Computed values

Task: estimate the r2SCAN result for primitive tetragonal Rh₄YB₄.
Answer: thermal expansion at 300 K (a) 9.0 ppm/K, thermal expansion at 300 K (b) 9.0 ppm/K and thermal expansion at 300 K (c) 5.9 ppm/K

Q: What does r²SCAN+rVV10 with HSE06 band edges give for F-43m GaP(110) on R-3 CaSnO3(01-12)?
A: The valence offset (film less substrate) is 2.99 eV and the conduction offset (film less substrate) is 0.404 eV.

Task: estimate the r2SCAN result for GaTaY in P4/nmm, no. 129 (using the ScTaGa cell parameters).
Answer: resistivity times mean free path, ρλ (along c) 43.66 10⁻¹⁶ Ω m²

Task: estimate the r2SCAN result for AuCa₂GeSi₂ in Fmmm, no. 69.
Answer: reflectance (450 nm) 47 %, reflectance (550 nm) 44 %, reflectance (633 nm) 42 % and reflectance (650 nm) 42 %

Task: estimate the MS1 result for PtRuO₄ in Cmmm, no. 65 ((001) in-plane biaxial strain of +1.2%).
Answer: theoretical band gap 0.00 eV

Q: What does r2SCAN give for Heusler LiAg2Sn in Fm-3m?
A: The interband ε2 (3 eV) is 17 and the interband ε2 (5 eV) is 4.4.

Task: estimate the r²SCAN+rVV10 result for BiNaSe₂ in R3̄m, no. 166.
Answer: mean Bader charge (Na) 0.85 e, mean Bader charge (Bi) 1.19 e and mean Bader charge (Se) -1.02 e

Task: estimate the r2SCAN result for AuNi₄Y₂As₃ in P4̄m2, no. 115.
Answer: permittivity at 633 nm (ε1) 1.2 and permittivity at 633 nm (ε2) 14

Q: What does r²SCAN+rVV10 shifted to the HSE06 gap give for MoWTe₂Se₂ in P3̄m1, no. 164?
A: The refractive index at long wavelengths is 3.74, the electronic permittivity is 14.0, the refractive index at 589 nm is 4.30, the birefringence at long wavelengths is 0.777, the birefringence at 589 nm is 0.964 and the onset of direct absorption at 1 per μm is 1.57 eV.

Q: What does r2SCAN give for Ce₄N₂SCl in P2/m, no. 10?
A: The theoretical band gap is 0.00 eV.

Q: What does r2SCAN give for AuNiY₂C in P4/mmm, no. 123?
A: The plasma frequency is 4.63 eV, the rms Fermi velocity is 4.96 ×10⁵ m/s, the resistivity times mean free path is 12.1 ×10⁻¹⁶ Ω m², the lowest plasma frequency is 3.96 eV, the highest plasma frequency is 5.74 eV and the resistivity times mean free path along best axis is 7.88 ×10⁻¹⁶ Ω m².

Task: estimate the r2SCAN result for Au₃SbS₃ in R3c, no. 161 (at T = 600 K).
Answer: frequency below which heat is carried (50%) 22 cm-1 and frequency below which heat is carried (90%) 87 cm-1